Computed values

rutile O$_{2}$Ru by r2SCAN meta-GGA -> thermal expansion coefficient along the a axis at 300 K 8.0 ppm/°C, thermal expansion coefficient along the b axis at 300 K 8.0 ppm/°C, c-axis CTE at 300 K -2.1 ppm/°C [experimental value: linear thermal expansion coefficient 7 10⁻⁶/K (in the basal plane, 300 K), linear thermal expansion coefficient -1.36 10⁻⁶/K (tetragonal, along c, 298 K)]